HSE06 hybrid DFT predicts that CdMgS2 in P4/mmm has a unit cell volume (4 atoms) of 76.34 Å³.
SOGGA predicts that BiSc3In2N6 in P3m1 has a volume of the conventional unit cell of 148.7 Å³ and a number of atoms in the cell of 12.